Computed values

C12H14CuO7P2 [C2/c] / r2SCAN+rVV10 / mean Bader atomic volume of copper: 9.1 Å³ / mean Bader atomic volume of hydrogen: 5.1 Å³ / mean Bader atomic volume of carbon: 12.0 Å³ / mean Bader atomic volume of phosphorus: 3.4 Å³ / mean Bader atomic volume of oxygen: 15.6 Å³
K3Ag3HgCl8 [R-3m] / r2SCAN+rVV10 / mean Bader atomic volume of potassium: 20.6 Å³ / mean Bader atomic volume of silver: 20.0 Å³ / mean Bader atomic volume of mercury: 20.0 Å³ / mean Bader atomic volume of chlorine: 29.9 Å³
C16H12BrMnN2O3S [P-1] / r2SCAN+rVV10 / mean Bader atomic volume of bromine: 41.1 Å³
Ca4In3Sn [P4/mmm] / DFT (r2SCAN) / mean Bader atomic volume of calcium: 15.5 Å³ / mean Bader atomic volume of indium: 40.7 Å³ / mean Bader atomic volume of tin: 42.3 Å³
AuMgCa4 [C2/c] / DFT (r2SCAN) / mean Bader atomic volume of calcium: 21.3 Å³ / mean Bader atomic volume of magnesium: 68.7 Å³ / mean Bader atomic volume of gold: 47.1 Å³
Ga2Pt8Si [C2/m] / DFT (r2SCAN) / mean Bader atomic volume of platinum: 17.8 Å³ / mean Bader atomic volume of gallium: 10.0 Å³ / mean Bader atomic volume of silicon: 6.7 Å³
ZnSr2SbAs [Cmc21] / r2SCAN+rVV10 / mean Bader atomic volume of strontium: 20.6 Å³ / mean Bader atomic volume of zinc: 19.8 Å³ / mean Bader atomic volume of antimony: 48.4 Å³ / mean Bader atomic volume of arsenic: 38.9 Å³
CuHfSi [Pnma] / DFT (r2SCAN) / mean Bader atomic volume of hafnium: 13.9 Å³ / mean Bader atomic volume of copper: 13.6 Å³ / mean Bader atomic volume of silicon: 17.4 Å³
tin tetrafluoride [Ccce] / r2SCAN+rVV10 / mean Bader atomic volume of tin: 9.0 Å³ / mean Bader atomic volume of fluorine: 12.2 Å³
Ta5B2P [I4/mcm] / DFT (r2SCAN) / mean Bader atomic volume of tantalum: 14.0 Å³ / mean Bader atomic volume of boron: 10.8 Å³ / mean Bader atomic volume of phosphorus: 17.2 Å³
InCu2Te3 [Imm2] / r2SCAN+rVV10 / mean Bader atomic volume of copper: 16.6 Å³ / mean Bader atomic volume of indium: 24.2 Å³ / mean Bader atomic volume of tellurium: 36.5 Å³
ZnY4SeS2 [P2/m] / DFT (r2SCAN) / mean Bader atomic volume of yttrium: 16.1 Å³ / mean Bader atomic volume of zinc: 31.2 Å³ / mean Bader atomic volume of selenium: 31.0 Å³ / mean Bader atomic volume of sulfur: 28.0 Å³
InAu10Ba [Pmmm] / DFT (r2SCAN) / mean Bader atomic volume of barium: 24.7 Å³ / mean Bader atomic volume of gold: 20.9 Å³ / mean Bader atomic volume of indium: 22.9 Å³
CdNaRb2F6 [Fm-3m] / DFT (r2SCAN) / mean Bader atomic volume of rubidium: 25.0 Å³ / mean Bader atomic volume of sodium: 7.5 Å³ / mean Bader atomic volume of cadmium: 12.3 Å³ / mean Bader atomic volume of fluorine: 15.8 Å³
Bi2Sc2Ca2As [I4/mmm] / r2SCAN+rVV10 / mean Bader atomic volume of calcium: 17.0 Å³ / mean Bader atomic volume of scandium: 12.8 Å³ / mean Bader atomic volume of bismuth: 56.8 Å³ / mean Bader atomic volume of arsenic: 30.6 Å³
Zr2AgTl3Se6 [C2/m] / r2SCAN+rVV10 / mean Bader atomic volume of thallium: 28.7 Å³ / mean Bader atomic volume of silver: 19.8 Å³ / mean Bader atomic volume of zirconium: 13.7 Å³ / mean Bader atomic volume of selenium: 29.8 Å³